At the r2SCAN level, Ca3GeN [Pm-3m] shows a shear modulus of 42.6 GPa, a Young's modulus of 103 GPa, a Poisson ratio of 0.22, a density of 3.12 g/cm³, a hydrostatic bulk modulus of 60.5 GPa and a universal anisotropy index of 0.03.
According to HSE06, Ni9SnGe2 [P4/mmm] has a theoretical band gap of 0.0 eV.
According to HSE06, SrHg2F8 [I422] has a theoretical least direct gap of 2.37 eV and a theoretical band gap with spin-orbit coupling of 2.28 eV.
At the SCAN level, Pt1 Te4 Ti1 [P2/m, No. 10] shows a density of states within about 0.2 eV of the Fermi level of 0.539 states/eV per atom.
At the r2SCAN with HSE06 band edges level, Si vacancy in Ag2ZnSiS4 [Pc] (in the growth that favours it most) (remark: further charges may be stable) shows a formation energy with Fermi level in mid gap of 2.29 eV.
According to HSE06, Y2NiZnC [P4/mmm] has a lowest optical phonon at the zone centre (negative if imaginary) of 67.82 cm⁻¹.
According to PBEsol, ordered In0.25Ga0.25Al0.5P [P-4m2, No. 115] has an elastic constant C33 of 118.7 GPa, an elastic constant C44 of 54.83 GPa, a Poisson's ratio (Hill average) of 0.275, a Vickers hardness (empirical estimate) of 6.475 GPa, a longitudinal speed of sound in a polycrystal of 6.286 km/s and a transverse speed of sound in a polycrystal of 3.501 km/s.
According to r2SCAN+rVV10 shifted to the HSE06 gap, Cs7NbIn3As5 [P-1] has a theoretical onset above band gap of 0.06 eV, an onset of direct absorption at 10 per μm of 2.04 eV, a direct absorption at 589 nm of 11 per μm and an efficiency of an ideal solar cell 0.5 μm thick by direct absorption of 27.1 %.
At the r2SCAN shifted to the HSE06 gap level, Ir1 K3 Rh2 Se6 [C2/m, No. 12] shows a theoretical onset above band gap of 0.22 eV, an onset of direct absorption at 10 per μm of 2.23 eV and an efficiency of an ideal solar cell 0.5 μm thick by direct absorption of 19.9 %.
According to r2SCAN+rVV10, Ba1 F1 La1 S2 [P4/nmm, No. 129] has a shear modulus of 17.3 GPa, a Young's modulus of 47.1 GPa, a Poisson ratio of 0.36, a density of 4.64 g/cm³, a hydrostatic bulk modulus of 55.9 GPa and a universal anisotropy index of 3.1.
At the r2SCAN level, D022 NbAl3 shows a density of 4.58 g/cm³, a cohesive energy of 4.78 eV/atom and a states at Fermi level of 0.132 per eV per atom. In experiments on NbAl3 (tetragonal, I4/mmm), the density is 4.46 g/cm³ (theoretical density).
According to r2SCAN + spin-orbit coupling, C10H13BrO4S [P-1] has a r2SCAN gap with the coupling of 3.75 eV.